{"formula": "Nb3VC2N2", "sg": "Pmm2, no. 25", "xc": "PBEsol", "lowest zone-center optical phonon frequency (negative if imaginary) [1/cm]": 140.6}
{"formula": "LaMo5", "sg": "P4/mmm, no. 123", "xc": "PET-OMat-S (machine-learned potential)", "lowest zone-center optical phonon frequency (negative if imaginary) [1/cm]": 70.24}
{"formula": "AgCuCl6", "sg": "P312, no. 149", "xc": "PBEsol", "lowest zone-center optical phonon frequency (negative if imaginary) [1/cm]": 72.35}
{"formula": "strontium metasilicate (SrSiO3)", "sg": "R-3, no. 148", "xc": "PBEsol", "lowest zone-center optical phonon frequency (negative if imaginary) [1/cm]": 140.3}